Computed values

crystal	symmetry	method	result
Nb3Mo(PO4)6	R3	r2SCAN+U	mean Bader basin volume (Nb) 8.8 Å³; mean Bader basin volume (Mo) 12.4 Å³; mean Bader basin volume (P) 2.8 Å³; mean Bader basin volume (O) 16.4 Å³
hexagonal europium(III) oxide	-	DFT-r2SCAN	mean Bader basin volume (Eu) 15.2 Å³; mean Bader basin volume (O) 13.8 Å³